| Crystal | Space group | System | Functional | Remark | Result |
|---|---|---|---|---|---|
| Zr₂CuAs₄ | P4̄m2, #115 | neutral missing Zr atom (VZr), simulation box of 28 atoms | hybrid DFT (HSE06) | - | electronic DOS in a window of about ±0.4 eV centered on the Fermi energy 0.275 states/eV per atom |
| Sc4IrPd3 | P4/mmm | Ag substituting for Pd (14-fold site), 1 in 12 | DFT (PBEsol) | - | electronic DOS in a window of about ±0.4 eV centered on the Fermi energy 0.688 states/eV per atom |
| Ba₃SrZn₄In₄ | Pm, #6 | - | DFT (PBEsol) | - | electronic DOS in a window of about ±0.4 eV centered on the Fermi energy 0.630 states/eV per atom; shear modulus (VRH average) 16.81 GPa; E_VRH 43.26 GPa; highest Γ-point phonon frequency of the simulation cell 143.2 cm^-1; mixing energy relative to BaZnIn and SrZnIn in the C2/m structure 5.069 meV atom⁻¹; Poisson's ratio νH in the Hill approximation 0.287 |
| CoCuAl | F4̄3m, #216 | substitutional Cd on the Cu site (CdCu), on 1 of 16 sublattice sites | DFT (PBEsol) | - | electronic DOS in a window of about ±0.4 eV centered on the Fermi energy 1.099 states/eV per atom; electron spin polarization in an energy window around EF -5.14 %; net spin magnetic moment per cell 0.657 μ_B; largest on-site spin moment 0.630 μ_B |
| SrNiSn2Ge | I4mm | neutral Ni-on-Ge antisite, 25-atom cell | HSE03 | - | electronic DOS in a window of about ±0.4 eV centered on the Fermi energy 0.345 states/eV per atom |
| Sr4Ca4MgAg3 | P1 | - | vdW-DF-cx | - | electronic DOS in a window of about ±0.4 eV centered on the Fermi energy 0.829 states/eV per atom |
| WMo₁₁ | Immm, #71 | neutral missing Mo atom (VMo) (site 3 of 5), simulation box of 24 atoms | mBEEF | - | electronic DOS in a window of about ±0.4 eV centered on the Fermi energy 0.660 states/eV per atom |
| HfRhGe | P31m, #157 | neutral Rh-on-Hf antisite defect (RhHf), simulation box of 27 atoms | hybrid DFT (HSE06) | - | electronic DOS in a window of about ±0.4 eV centered on the Fermi energy 0.382 states/eV per atom |
| ScTiAl₆ | P4/mmm, #123 | - | DFT (PBEsol) | - | electronic DOS in a window of about ±0.4 eV centered on the Fermi energy 0.423 states/eV per atom |
| NaPb3Ta2O9 | P-3m1 | - | DFT (LDA) | - | electronic DOS in a window of about ±0.4 eV centered on the Fermi energy 0.626 states/eV per atom |
| Sc3SiN | P4/mbm | - | r2SCAN+rVV10 | - | electronic DOS in a window of about ±0.4 eV centered on the Fermi energy 0.670 states/eV per atom |
| Co3Ni4 | I4/mmm | Ag substituting for Ni (site 2 of 2), 25% Ag | BLYP | - | electronic DOS in a window of about ±0.4 eV centered on the Fermi energy 1.132 states/eV per atom; electron spin polarization in an energy window around EF -69.12 %; net spin magnetic moment per cell 6.821 μ_B; largest on-site spin moment 1.684 μ_B |
| Cu₅In₂ | Cccm, #66 | at the lattice parameters of Ag₅In₂ | hybrid DFT (HSE06) | doubtful: a control may not isolate what it is meant to, or may not be quite as described | electronic DOS in a window of about ±0.4 eV centered on the Fermi energy 0.293 states/eV per atom |
| Y₆GaSn₂ | P6̄2m, #189 | neutral missing Sn atom (VSn), simulation box of 27 atoms | r2SCAN+rVV10 | - | electronic DOS in a window of about ±0.4 eV centered on the Fermi energy 1.233 states/eV per atom |
| Zr₂Co₂Al | P4/mbm, #127 | - | DFT (PBEsol) | - | electronic DOS in a window of about ±0.4 eV centered on the Fermi energy 0.967 states/eV per atom |
| Ti2Ta2AlC3 | P3m1 | - | DFT (PBEsol) | - | electronic DOS in a window of about ±0.4 eV centered on the Fermi energy 0.283 states/eV per atom; shear modulus (VRH average) 159.9 GPa; E_VRH 384.3 GPa; elastic stiffness constant C11 442.9 GPa; elastic stiffness constant C12 112.1 GPa; elastic stiffness constant C13 116.2 GPa |